Simulation summary

Q: What does PBEsol+DMFT give for ZrNbTi2V2Ru2 (P-4m2)?
A: The electronic heat capacity coefficient γ is 65.704 mJ/(mol K²).